Simulation summary

| crystal | space group | case | functional | remark | result |
|---|---|---|---|---|---|
| Li2TeCl6 | P-31m, trigonal | atomically thin sheet, 3 layers | HSE06+D3 | - | energy of cleavage 0.15 J/m^2 |
| Sr3In4Pb | Cmcm, orthorhombic | p-type carriers | HSE06+SOC | - | Seebeck coefficient at 600 K and a carrier concentration of 1e+18 cm⁻³ 3 μV/K; Seebeck coefficient at 600 K and a carrier concentration of 1e+19 cm⁻³ 4 μV/K; Seebeck coefficient at 600 K and a carrier concentration of 1e+20 cm⁻³ 5 μV/K; Seebeck coefficient at 600 K and a carrier concentration of 1e+21 cm⁻³ 18 μV/K |
| Hg2SiF8 | C2/m, monoclinic | - | r²SCAN | - | energy above the convex hull 31 meV/atom; energy of cohesion 3.55 eV atom⁻¹; density 6.57 g/cm3; heat of formation with spin-orbit effects included -2.389 eV atom⁻¹ |
| Rb2BaCaBr6 | P21/c | - | r2SCAN+rVV10 | - | rubidium 4p occupation number per atom 6.0; band center ε_4p − E_VBM of occupied Rb states -8.75 eV; barium 5p occupation number per atom 6.0; band center ε_5p − E_VBM of occupied Ba states -10.78 eV; bromine 4p occupation number per atom 5.8; band center ε_4p − E_VBM of occupied Br states -0.69 eV |
| Rb2IF7 | C2/c, monoclinic | - | r²SCAN | - | mean Bader atomic volume of rubidium 26.2 Å3; mean Bader atomic volume of iodine 11.4 Å3; mean Bader atomic volume of fluorine 15.2 Å3 |
| Ta2RuRh | I4/mmm, tetragonal | - | r²SCAN | - | DOS(EF) 1.02 per eV per atom |
| P4/mmm PdHg(101) on Fm-3m LiH(100) | - | - | r2SCAN+rVV10 with HSE06 band edges | this method failed a lab check: a barrier's change between two metals on one substrate | φBn 1.91 eV; φBp 2.06 eV |
| La2Rh5Zn12 | R-3m, rhombohedral | - | r²SCAN | - | Im ε_inter at ħω = 0.5 eV 105; Im ε_inter at ħω = 0.75 eV 74; Im ε_inter at ħω = 1 eV 45; Im ε_inter at ħω = 1.25 eV 34; Im ε_inter at ħω = 1.5 eV 26; Im ε_inter at ħω = 2 eV 18 |
| Ti4InSnC2 | P-6m2, hexagonal | - | GGA-PBEsol | - | resistivity ρ at 300 K 16.5 micro-ohm cm |
| RuCoAl | Cmcm, orthorhombic | +0.8% biaxial strain in the (001) plane | PET-OMat-S (machine-learned potential) | - | frequency of the lowest Γ-point optical mode (negative values denote imaginary frequencies) 24.88 cm^-1 |
| Y4RhSe3 | I-43m, cubic | (100) face | RPBE | - | E_ads(N) from RPBE -1.23 eV |
| OsSbSe | P2_1/c, monoclinic | I_{Se} | r2SCAN with HSE06 band edges | - | number of singly occupied orbitals in the +1 charge state 0.00; number of singly occupied orbitals in the 0 charge state 1; number of singly occupied orbitals in the -1 charge state 0.00 |
| In4AlP2Sb3 | Cm | (010) surface, 6.5 Å film | EV93 | - | valence band maximum below the vacuum level 4.59 eV |
| Ba2ScInS5 | Cmc2_1, orthorhombic | - | r2SCAN+rVV10 | - | rms atomic displacement of barium per Cartesian direction at 298 K 0.101 Å; rms atomic displacement of scandium per Cartesian direction at 298 K 0.096 Å; rms atomic displacement of indium per Cartesian direction at 298 K 0.106 Å; rms atomic displacement of sulfur per Cartesian direction at 298 K 0.101 Å |
| inverse perovskite Sr3SnO | - | - | HSE06+SOC | - | intrinsic carrier concentration ni at room temperature 9.3e+17 cm^-3; intrinsic carrier concentration ni at T = 600 K 4.1e+18 cm^-3; intrinsic carrier concentration ni at T = 900 K 1.1e+19 cm^-3 |
| NiAuSn2 | P-3m1 | - | r²SCAN | - | optical dielectric constant (real part, 633 nm) -6.4; ε″(633 nm) 20 |
| BaTeSeS | Pmm2, orthorhombic | - | r²SCAN | doubtful: the cell and its end members may not have kept one structure | formation energy referenced to the P4mm phases of BaTeSe2 and BaTeS2 13.13 meV/atom |
| film of I4/mmm SnF4(001) on F-43m AlAs(100) | - | - | r2SCAN+rVV10 | - | work of separation 2.56 J/m^2; closest atomic contact across the interface 1.74 Å; interface dipole Δ 0.834 eV |
| ZrS2 | R-3m | -0.5% biaxial strain in the (0001) plane | PET-OMAD-S+D3(BJ) (machine-learned potential) | - | frequency of the lowest Γ-point optical mode (negative values denote imaginary frequencies) 27.62 cm^-1 |
| amorphous Ge0.44Se0.32Sb0.24 | - | - | r2SCAN+rVV10 | a learned potential made the glass | phonon heat capacity Cv(500 K) in the harmonic approximation 0.284 J/(g K); phonon heat capacity Cv(600 K) in the harmonic approximation 0.285 J/(g K) |
| C10H16ClNO | P21 | - | HSE06 | - | theoretical electronic band gap 5.17 eV |
| Na2O (disodium oxide) | Fm-3m, cubic | p-type carriers | r2SCAN+SOC | The holes are so heavy that they may hop rather than move in bands, which the calculation assumes | Seebeck coefficient at 900 K and a carrier concentration of 1e+18 cm⁻³ 1001 μV/K; Seebeck coefficient at 900 K and a carrier concentration of 1e+19 cm⁻³ 803 μV/K; Seebeck coefficient at 900 K and a carrier concentration of 1e+20 cm⁻³ 605 μV/K; Seebeck coefficient at 900 K and a carrier concentration of 1e+21 cm⁻³ 406 μV/K |
| MnAu14In | Amm2 | - | r²SCAN | - | formation enthalpy -0.06 eV atom⁻¹ |
| C2H3KN8O2 | P-1 | electrons | r2SCAN+SOC | - | Seebeck coefficient at 900 K and a carrier concentration of 1e+18 cm⁻³ -742 μV/K; Seebeck coefficient at 900 K and a carrier concentration of 1e+19 cm⁻³ -544 μV/K; Seebeck coefficient at 900 K and a carrier concentration of 1e+20 cm⁻³ -346 μV/K; Seebeck coefficient at 900 K and a carrier concentration of 1e+21 cm⁻³ -146 μV/K |
| Nb2Ga0.5Sn0.5C | P6_3/mmc, hexagonal | substitutionally disordered alloy | r²SCAN | - | average niobium–gallium nearest-neighbour (NN) separation 2.90 Å; average niobium–tin nearest-neighbour (NN) separation 2.92 Å; average first-neighbour Ga–Ga interatomic distance 3.13 Å; average gallium–tin nearest-neighbour (NN) separation 3.19 Å; average first-neighbour Sn–Sn interatomic distance 3.25 Å |
| BaSn2O3 | C2, monoclinic | - | r²SCAN | - | Bader partial charge averaged over Ba sites 1.59 e; Bader partial charge averaged over Sn sites 1.25 e; Bader partial charge averaged over O sites -1.36 e |
| Zr3NiIr2Zn2In | Amm2 | - | r²SCAN | - | 4d-projected local density of states at the Fermi level per eV per zirconium atom 0.83; 3d-projected local density of states at the Fermi level per eV per nickel atom 0.43; 5d-projected local density of states at the Fermi level per eV per iridium atom 0.38; 3d-projected local density of states at the Fermi level per eV per zinc atom 0.012; 5s-projected local density of states at the Fermi level per eV per indium atom 0.042; 5p-projected local density of states at the Fermi level per eV per indium atom 0.48 |
| I41/a BaWO4(001) on F-43m InP(100) | - | - | r2SCAN+rVV10 with HSE06 band edges | - | VBO (BaWO4 relative to InP) -3.78 eV; CBO (BaWO4 relative to InP) 1.05 eV |
| HfTe2 (hafnium(IV) telluride) | R-3m, rhombohedral | - | r2SCAN+rVV10 | - | interlayer sliding barrier 3.07 meV/Å²; energy barrier for interlayer sliding at the more resistant gap if two exist 3.07 meV/Å² |
| RhPt3Ga2 | Pmc2_1, orthorhombic | - | r²SCAN | - | Bader partial charge averaged over Rh sites -0.20 e; Bader partial charge averaged over Pt sites -0.53 e; Bader partial charge averaged over Ga sites 0.89 e |
| Fe7Al2 | P-3m1 | - | GGA-PBEsol | - | resistivity ρ at 300 K 26.0 micro-ohm cm |
| NaLiHfF6 | P-31c, trigonal | - | r²SCAN | - | average electron effective mass 7.40 m_e |